| Compound | Space group | Method | Result |
|---|---|---|---|
| monoclinic Ta2VMo6 | C2/m | r2SCAN meta-GGA | elastic constant (C11) 364 GPa; elastic constant (C12) 183 GPa; elastic constant (C13) 200 GPa; elastic constant (C22) 382 GPa; elastic constant (C23) 188 GPa; elastic constant (C33) 363 GPa |
| orthorhombic CaAg2 | Imma | r2SCAN meta-GGA | elastic constant (C44) 14.4 GPa; elastic constant (C55) 21.8 GPa; elastic constant (C66) 13.8 GPa |